Computed values

Q: What does revPBE give for rock-salt CoO (Fm-3m) (remark: not the ground state)?
A: The magnetic moment per formula unit is 2.95 μB.